Calculated properties

compound; space group; theory; result
Ba5MgIn4; P4/mmm; r²SCAN; "NN Ba–In separation 3.66 Å; NN Ba–Mg separation 3.83 Å"
NaGa2UI8; P2/m; r2SCAN+U; "NN Ga–I separation 2.90 Å; NN U–I separation 3.04 Å; NN Na–I separation 3.17 Å"
Ra3PbO4; C2/m; r²SCAN; "NN Pb–O separation 2.20 Å; NN Ra–O separation 2.54 Å"
CaLa2Mg; Immm; r²SCAN; "NN La–Mg separation 3.39 Å; NN Ca–Mg separation 3.44 Å"
Na2PdBr6; P2_1/c; r2SCAN+rVV10; "NN Pd–Br separation 2.49 Å; NN Na–Br separation 2.96 Å"
PdBr3; C2/c; r2SCAN+rVV10; NN Pd–Br separation 2.46 Å
Cu2GaAlSe4; I-4; r²SCAN; "NN Al–Se separation 2.41 Å; NN Cu–Se separation 2.41 Å; NN Ga–Se separation 2.43 Å"
La8RuIn3; P63mc; r²SCAN; "NN La–Ru separation 2.78 Å; NN La–In separation 3.26 Å; nearest-neighbour spacing d(La–La) 3.45 Å"
Pb2Br3Cl; P3m1; r2SCAN+rVV10; "NN Pb–Cl separation 2.91 Å; NN Pb–Br separation 3.04 Å"
Ag3AlTe3; P2_1/c; r2SCAN+rVV10; "NN Al–Te separation 2.59 Å; NN Ag–Te separation 2.75 Å"
AcBeZrN3; P2_1/m; r²SCAN; "NN Be–N separation 1.69 Å; NN Zr–N separation 2.18 Å; NN Ac–N separation 2.60 Å"
TaNbC2; R-3m; r²SCAN; "NN Ta–C separation 2.22 Å; NN Nb–C separation 2.25 Å"
KGeBr3; Pna21; r2SCAN+rVV10; "NN Ge–Br separation 2.54 Å; NN K–Br separation 3.26 Å"
Cr2Se3; P-1; r²SCAN; NN Cr–Se separation 2.45 Å
Ru2GeAs; Pmc2_1; r²SCAN; "NN Ru–Ge separation 2.47 Å; NN Ru–As separation 2.48 Å"
Rb2NaInCl6; P2_1/c; r2SCAN+rVV10; "NN In–Cl separation 2.52 Å; NN Na–Cl separation 2.71 Å; NN Rb–Cl separation 3.29 Å"
Li8Pb2Mn2O11; P1; r2SCAN+U; "NN Mn–O separation 1.79 Å; NN Li–O separation 1.86 Å; NN Pb–O separation 2.11 Å"
C17H18N2O2; P-1; r2SCAN+rVV10; "NN H–N separation 1.04 Å; NN C–H separation 1.08 Å; NN C–O separation 1.24 Å; NN C–N separation 1.29 Å; nearest-neighbour spacing d(C–C) 1.38 Å"
Fe7Si4O16; P21/c; r2SCAN+U; "NN Si–O separation 1.61 Å; NN Fe–O separation 1.96 Å"
ScAuZn2; F-43m; r²SCAN; "NN Au–Zn separation 2.78 Å; NN Sc–Au separation 2.78 Å; NN Sc–Zn separation 2.78 Å"
Bi7Nb3O18; P1; r²SCAN; "NN Nb–O separation 1.83 Å; NN Bi–O separation 2.05 Å"
ZrPO4; Cm; r²SCAN; "NN P–O separation 1.51 Å; NN Zr–O separation 1.91 Å"
ErCu(TeO3)2Cl; P2_1/c; r2SCAN+U; "NN Te–O separation 1.87 Å; NN Cu–O separation 1.91 Å; NN Er–O separation 2.28 Å; NN Cu–Cl separation 2.67 Å"
Sr4Ce3NpN8; R-3m; r²SCAN; "NN Np–N separation 2.40 Å; NN Ce–N separation 2.43 Å; NN Sr–N separation 2.72 Å"
cubic K2LiAlF6; -; r²SCAN; "NN Al–F separation 1.82 Å; NN Li–F separation 2.09 Å; NN K–F separation 2.77 Å"
Cs2Yb2BiAs; P4mm; r2SCAN+rVV10; "NN Yb–As separation 2.95 Å; NN Yb–Bi separation 3.18 Å; NN Cs–Bi separation 3.83 Å; NN Cs–As separation 3.90 Å"
BaPtGeSi2; I4mm; r²SCAN; "NN Pt–Si separation 2.45 Å; NN Ge–Si separation 2.66 Å; NN Ba–Ge separation 3.33 Å"
NiHI3; P-1; r2SCAN+U+rVV10; "NN H–I separation 1.67 Å; NN Ni–I separation 2.73 Å"
Sr2CePuO6; P2_1/c; r²SCAN; "NN Pu–O separation 2.22 Å; NN Ce–O separation 2.25 Å; NN Sr–O separation 2.52 Å"
SrCaCu2; Amm2; r²SCAN; "nearest-neighbour spacing d(Cu–Cu) 2.46 Å; NN Ca–Cu separation 2.98 Å; NN Sr–Cu separation 3.14 Å"
TlAg2IF2; P21/m; r²SCAN; "NN Ag–F separation 2.38 Å; NN Tl–F separation 2.43 Å; NN Ag–I separation 2.89 Å"
Pa2S5; C2/c; r²SCAN; NN Pa–S separation 2.61 Å